DFT results

In₁₆Sr₁₅GeO₄₀ (P1, no. 1) by r2SCANh -> total magnetic moment 0.00 μB/formula unit
Ba2As2S5 (Pca21) by r2SCAN+rVV10 -> net magnetic moment per formula unit 0.00 μB
Co₂₀Ti₃B₆ (Fm-3m, no. 225) by r2SCAN meta-GGA (remark: the magnetic order is undecided) -> net moment 23.58 μB/formula unit
Al₃₁Ba₁₆BO₆₄ (P1, no. 1) by r2SCAN meta-GGA -> net moment 0.00 μB per formula unit
ZnNi₄V (C2/m, no. 12) by r2SCAN meta-GGA -> magnetic moment 0.00 μB per formula unit
Ir₂AlO₆ (Pbcn, no. 60) by r2SCAN meta-GGA -> magnetic moment per formula unit 0.85 μB
AlAs (aluminum arsenide) (Pbam, no. 55) by r2SCAN+rVV10 -> magnetic moment 0.00 μB/formula unit
MoZn₂O₅ (Pnnm, no. 58) by r2SCAN meta-GGA -> magnetic moment per formula unit 0.00 μB
KLi2DyI6 (R3) by r2SCAN+rVV10 (remark: 4f moments left out) -> total spin moment 0.00 μB/formula unit
Co₂LaAs₂ (I4/mmm, no. 139) by DFT-LDA -> magnetic moment per formula unit 1.44 μB
RhRuFeGe (F-43m, no. 216) by HISS -> net moment 5.0 μB/formula unit
Zn₂Au₄FeMn (P4/mmm, no. 123) by DFT-LDA (remark: another spin order may be lower) -> total spin moment 6.98 μB/formula unit
CuPd₄H₂ (C2/m, no. 12) by r2SCAN meta-GGA -> magnetic moment 0.00 μB/formula unit
AlCa₉BaLi (I-4m2, no. 119) by r2SCAN meta-GGA -> magnetic moment 0.00 μB per formula unit
NiCu₂Co₂ (P-1, no. 2) by DFT (PBEsol) (remark: another spin order may be lower) -> magnetic moment 3.77 μB/formula unit
Mn₄NCl₅ (I-4, no. 82) by r2SCAN+U -> net magnetic moment 0.00 μB per formula unit
LiTlS2 (I-42d) by r2SCAN+rVV10 -> total magnetic moment 0.00 μB/formula unit
Fe₆Ta₂B (I4/mmm, no. 139) by r2SCAN meta-GGA -> total magnetic moment 0.00 μB/formula unit
TaVS4 (C2/m) by DFT-LDA (remark: another spin order may be lower) -> total spin moment per formula unit 1.09 μB
ScSr₂AsO₆ (Fm-3m, no. 225) by HSE06 hybrid DFT -> magnetic moment 0.00 μB/formula unit
sphene (calcium titanium silicate) (C2/c, no. 15) by r2SCAN meta-GGA -> total magnetic moment 0.00 μB per formula unit
Zr₄BN₃ (Pm-3m, no. 221) by r2SCAN meta-GGA -> magnetic moment 0.00 μB/formula unit
Fe₂YO₄ (C2/m, no. 12) by r2SCAN+U -> net magnetic moment 0.00 μB/formula unit
YSeS (Immm, no. 71) by r2SCAN meta-GGA -> total spin moment 0.00 μB/formula unit
NaKO₂ (I4₁22, no. 98) by r2SCAN meta-GGA -> magnetic moment per formula unit 0.00 μB
Mn₂MgB₂ (I4/mmm, no. 139) by r2SCAN meta-GGA (remark: doubtful: it relaxed to a cell whose proportions differ from the given one's by over 8%; another spin order may be lower) -> net magnetic moment 4.22 μB per formula unit
MnFe (Pm-3m, no. 221) by DFT (PBEsol) (remark: other calculations of this phase find no net moment) -> net magnetic moment 3.04 μB per formula unit
NiFeSi₂ (P4/mmm, no. 123) by mBEEF (remark: another spin order may be lower) -> net moment 1.44 μB/formula unit
MoGa₂BaS₆ (C2/c, no. 15) by r2SCAN meta-GGA -> net magnetic moment 0.00 μB per formula unit
BaNi2TiO6 (C2/m) by r2SCAN+U (remark: the magnetic order is undecided) -> net magnetic moment 2.0 μB/formula unit
CoRu₂ (Fmmm, no. 69) by optB86b-vdW (remark: another spin order may be lower) -> net moment per formula unit 2.54 μB
La2ZnSb4 (P-4m2) by r2SCAN meta-GGA -> magnetic moment per formula unit 0.00 μB